Calculated properties

Tl2PtF6 (Fm-3m) was studied in r²SCAN, where its formation enthalpy equals -1.85 eV per atom.

NaLaTc2O6 (R32) was studied in HSE, where its formation enthalpy equals -2.17 eV per atom.

Within r²SCAN, WTiN (Pmn21) is found to have a formation enthalpy of -0.91 eV per atom.

Within r²SCAN, CaTeO4 (Pbcn) is found to have a formation enthalpy of -1.96 eV per atom.

Within r2SCAN+rVV10, CsMnHfSbTe2 (Cmcm, no. 63) is found to have a formation enthalpy of -0.82 eV per atom.

Within PBE+U, V4Si2O11 (P1, no. 1) is found to have a formation enthalpy of -2.66 eV per atom.

BaSrAu2Si2 (P-6m2) was studied in r²SCAN, where its formation enthalpy equals -0.68 eV per atom.

Within r2SCAN+rVV10, BaZnV2O7 (P2_1/c, no. 14) is found to have a formation enthalpy of -2.68 eV per atom.

ScMo2Zn5C2 (R-3m, no. 166) was studied in r2SCAN+rVV10, where its formation enthalpy equals -0.12 eV per atom.

Within GGA-PBEsol, Ba4O3(O2) (P4mm, no. 99) is found to have a formation enthalpy of -2.38 eV per atom.

Cd5Ni2O8 (Immm, no. 71) was studied in r²SCAN, where its formation enthalpy equals -1.13 eV per atom.

Within r²SCAN, VH (Cccm) is found to have a formation enthalpy of -0.28 eV per atom.

monoclinic Lu2O3 was studied in GGA-PBE, where its formation enthalpy equals -3.46 eV per atom. Experiment gives Lu2O3 (cubic, Ia-3) a formation enthalpy of -1878.2 kJ/mol (298 K).

BiRhTe (Pmn2_1, no. 31) was studied in r²SCAN, where its formation enthalpy equals -0.42 eV per atom.

RuAgPt2 (P3m1, no. 156) was studied in GGA-PBEsol, where its formation enthalpy equals 0.17 eV per atom.

NbNF2 (P4mm, no. 99) was studied in HSE, where its formation enthalpy equals -2.09 eV per atom.

GeSb2Se4 (R-3m) was studied in r2SCAN+rVV10, where its formation enthalpy equals -0.25 eV per atom.

Within r²SCAN, Zr3Pt3Sb4 (I-43d, no. 220) is found to have a formation enthalpy of -0.91 eV per atom.

Within HSE, LiPO3 (C222_1, no. 20) is found to have a formation enthalpy of -2.36 eV per atom. In the lab, LiPO3 (monoclinic, P2/c) shows a formation enthalpy of -1254.8 kJ/mol (298 K).

Within r2SCAN+U, AgPdCrF6 (Cm, no. 8) is found to have a formation enthalpy of -2.07 eV per atom.

Within r2SCAN+U, Pb8BeMn8O11(BO3)7 (P1) is found to have a formation enthalpy of -2.11 eV per atom.

RbAu2SbP2 (C2/c, no. 15) was studied in r2SCAN+rVV10, where its formation enthalpy equals -0.27 eV per atom.

Within GGA-PBE, Mn3NiPd2 (P4/mmm, no. 123) is found to have a formation enthalpy of -0.21 eV per atom.

Li6AlSi (R-3m, no. 166) was studied in GGA-PBE, where its formation enthalpy equals -0.19 eV per atom.